Ba5Bi3O [Fmmm, No. 69], neutral Bi vacancy defect (VBi) (site 2 of 3), pure-element reservoirs, 36-atom supercell by r²SCAN+D3(BJ) → formation energy 2.31 eV
LaIrPO [P4/nmm, No. 129] by r2SCAN → interband ε2 (0.5 eV) 1.1, interband ε2 (0.75 eV) 4.0, interband ε2 (1 eV) 3.9, interband ε2 (1.25 eV) 5.0, interband ε2 (1.5 eV) 6.2, interband ε2 (2 eV) 4.6
C14H18N6 [P-1, No. 2] by HSE06 → computed least direct gap 5.22 eV, computed band gap with spin-orbit coupling 5.03 eV
In2V2Te5 [P3m1] by r²SCAN+rVV10 → density 6.17 g/cm³, energy above competing phases 91 meV/atom, cohesive energy 3.51 eV/atom, states at Fermi level 0.43 per eV per atom
Y8Si3PS4 [R-3m] by r2SCAN → band centre from the Fermi level (filled shells, S 3p) -4.65 eV
ScSH (11-20) surface [P-6m2, No. 187], 8.7-Å-thick slab by r2SCAN → surface energy 1.26 J/m²
LiO [P42/mnm, No. 136] by HSE06+BSE → binding energy of the lowest direct exciton 3.846 eV, energy of the lowest bright exciton 4.944 eV
Ba4N2HCl [R-3m, No. 166] by r²SCAN+rVV10 shifted to the HSE06 gap → computed onset above band gap 0.37 eV, onset of direct absorption at 10 per μm 2.83 eV, direct absorption at 589 nm 0.36 per μm, efficiency of an ideal solar cell 0.5 μm thick by direct absorption 15.3 %
K2HgTe [Fm-3m, No. 225] by PET-OMat-S+D3(BJ) (machine-learned potential) → shear modulus (Hill average) 11.44 GPa, Young's modulus (Hill average) 28.13 GPa, elastic constant C11 28.69 GPa, elastic constant C12 11.68 GPa, elastic constant C44 13.95 GPa, Poisson's ratio (Hill average) 0.230
LaCr2C2 [Fddd, No. 70] by r2SCAN → interband ε2 (3 eV) 12, interband ε2 (5 eV) 9.8
Nb2Ga3 [P4/m, No. 83] by r2SCAN → formation energy -0.33 eV per atom
a-HfO2–V3Ir interface by r2SCAN (remark: a learned potential made the glass; this method failed a lab check: effective work function on HfO₂) → effective work function 3.942 eV